Calculated properties

Task: estimate the r²SCAN result for La8Y6Mg (space group R-3).
Answer: E_coh 3.82 eV atom⁻¹ and theoretical density 5.26 g/cc

Q: What does r2SCAN+rVV10 give for SiTe (space group C2)?
A: The energy above hull (E_hull) is 112 meV atom⁻¹, the E_coh is 3.63 eV atom⁻¹, the theoretical density is 4.19 g/cc and the ΔH_f (incl. SOC) is 0.036 eV atom⁻¹.

Q: What does r2SCAN+rVV10 give for La6CN2 (space group C2/m)?
A: The modulus of rigidity is 13.5 GPa, the E is 36.6 GPa, the ν is 0.36, the theoretical density is 6.10 g/cc, the B is 41.9 GPa and the universal anisotropy index A^U is 10.

Q: What does r²SCAN give for HfCrN2 (space group R-3m)?
A: The mean net atomic charge of Cr from Bader analysis is 1.45 e, the mean net atomic charge of Hf from Bader analysis is 2.17 e and the mean net atomic charge of N from Bader analysis is -1.81 e.

Q: What does r²SCAN give for Hf3ZrAl2 (space group Fmm2)?
A: The electric field gradient (EFG) V_zz at zirconium nuclei is 6.97 ×10²¹ V/m², the η_Q(Zr) is 0.14, the Zr NQCC (absolute value) is 29.7 MHz, the highest Zr NQR frequency is 8.87 MHz, the electric field gradient (EFG) V_zz at aluminum nuclei is 1.42 ×10²¹ V/m² and the η_Q(Al) is 0.23.

Task: estimate the r2SCAN+U result for Mg6MnVO8 (space group P4/mmm).
Answer: electric field gradient (EFG) V_zz at manganese nuclei 2.04 ×10²¹ V/m², η_Q(Mn) 0.15, Mn NQCC (absolute value) 16.2 MHz, highest Mn NQR frequency 4.85 MHz, electric field gradient (EFG) V_zz at vanadium nuclei -0.49 ×10²¹ V/m² and η_Q(V) 0.97

Task: estimate the LDA result for Ga2Mn2YC (space group P4/mmm) (under uniaxial strain of -3% in the [100] direction).
Answer: calculated band gap 0.00 eV

Q: What does r²SCAN give for AgPtSc2 (space group P4/mmm)?
A: The modulus of rigidity is 38.3 GPa, the E is 103 GPa, the ν is 0.35, the theoretical density is 8.68 g/cc, the B is 112 GPa and the universal anisotropy index A^U is 0.31.